{"formula": "Ag4InBi", "sg": "F-43m", "xc": "PET-OMAD-S (machine-learned potential)", "unit cell volume (24 atoms) [Å³]": 483.5, "volume per atom [Å³]": 20.15}
{"formula": "SbBN2", "sg": "P3m1", "xc": "rev-vdW-DF2", "unit-cell volume [Å³]": 156.4, "number of formula units Z": 3}
{"formula": "SnTeO4", "sg": "Cmmm", "xc": "MACE-MPA-0+D3(BJ) (machine-learned potential)", "unit cell volume (12 atoms) [Å³]": 162.7, "volume per atom [Å³]": 13.55}
{"formula": "YScN2", "sg": "P4/mmm", "xc": "SevenNet-l3i5 (machine-learned potential)", "unit cell volume [Å³]": 53.30, "number of atoms in the cell": 4, "volume per atom [Å³]": 13.32}
{"formula": "Ga2AlB2Sb5", "sg": "R3m", "xc": "LDA", "unit cell volume (hexagonal axes, Z = 3) [Å³]": 712.4, "volume per atom [Å³]": 23.75}
{"formula": "Cu6PbWSe8", "sg": "F-43m", "xc": "PBEsol", "unit-cell volume (64 atoms) [Å³]": 1438}
{"formula": "Ba3Al2TiO8", "sg": "Cm", "xc": "PBEsol", "volume of the conventional unit cell [Å³]": 409.7, "number of formula units Z": 2}
{"formula": "TmEuAu8B2", "sg": "P6/mmm", "xc": "PBE+U", "conventional cell volume (Z = 1) [Å³]": 223.9, "volume per atom [Å³]": 18.66}